{"compound": "KMnVTe3", "space_group": "P21/m", "method": "r2SCAN+rVV10", "EFG Vzz (K) [×10²¹ V/m²]": -0.33, "asymmetry parameter η of the K EFG tensor": 0.04, "magnitude of CQ(K) [MHz]": 0.481, "frequency of the uppermost K NQR line [MHz]": 0.241, "EFG Vzz (Mn) [×10²¹ V/m²]": -1.96, "asymmetry parameter η of the Mn EFG tensor": 0.14}
{"compound": "Mo2Pt5Rh5", "space_group": "No. 12", "method": "r2SCAN", "EFG Vzz (Mo) [×10²¹ V/m²]": 2.06, "asymmetry parameter η of the Mo EFG tensor": 0.38, "magnitude of CQ(Mo) [MHz]": 1.10, "frequency of the uppermost Mo NQR line [MHz]": 0.320}
{"compound": "Bi2Cs2NaSc", "space_group": "No. 72", "method": "r2SCAN+rVV10", "EFG Vzz (Cs) [×10²¹ V/m²]": -1.70, "asymmetry parameter η of the Cs EFG tensor": 0.44, "magnitude of CQ(Cs) [MHz]": 0.141, "frequency of the uppermost Cs NQR line [MHz]": 0.030, "EFG Vzz (Na) [×10²¹ V/m²]": -0.78, "asymmetry parameter η of the Na EFG tensor": 0.97}
{"compound": "F6LiNaNi2", "space_group": "No. 146", "method": "r2SCAN+U", "EFG Vzz (Na) [×10²¹ V/m²]": 1.07, "asymmetry parameter η of the Na EFG tensor": 0.00, "magnitude of CQ(Na) [MHz]": 2.70, "frequency of the uppermost Na NQR line [MHz]": 1.35, "EFG Vzz (Li) [×10²¹ V/m²]": 0.059, "asymmetry parameter η of the Li EFG tensor": 0.00}
{"compound": "Bi4Ca2Sn", "space_group": "No. 139", "method": "r2SCAN+rVV10", "EFG Vzz (Ca) [×10²¹ V/m²]": 0.84, "asymmetry parameter η of the Ca EFG tensor": 0.66, "magnitude of CQ(Ca) [MHz]": 0.834, "frequency of the uppermost Ca NQR line [MHz]": 0.170, "EFG Vzz (Sn) [×10²¹ V/m²]": 11.4, "asymmetry parameter η of the Sn EFG tensor": 0.00}
{"compound": "Y6Ag2Ge", "space_group": "P-62m", "method": "r2SCAN", "EFG Vzz (Ag) [×10²¹ V/m²]": 2.49, "asymmetry parameter η of the Ag EFG tensor": 0.00, "EFG Vzz (Ge) [×10²¹ V/m²]": -6.70, "asymmetry parameter η of the Ge EFG tensor": 0.00, "magnitude of CQ(Ge) [MHz]": 31.8, "frequency of the uppermost Ge NQR line [MHz]": 5.30}
{"compound": "Ge2NdNi", "space_group": "No. 63", "method": "r2SCAN", "EFG Vzz (Ni) [×10²¹ V/m²]": 0.97, "asymmetry parameter η of the Ni EFG tensor": 0.69, "magnitude of CQ(Ni) [MHz]": 3.81, "frequency of the uppermost Ni NQR line [MHz]": 2.05}
{"compound": "CrO6PaRa2", "space_group": "No. 225", "method": "r2SCAN+U", "EFG Vzz (Ra) [×10²¹ V/m²]": 0.008, "asymmetry parameter η of the Ra EFG tensor": 0.00, "EFG Vzz (Cr) [×10²¹ V/m²]": 0.00, "EFG Vzz (O) [×10²¹ V/m²]": 2.70, "asymmetry parameter η of the O EFG tensor": 0.01, "magnitude of CQ(O) [MHz]": 1.67}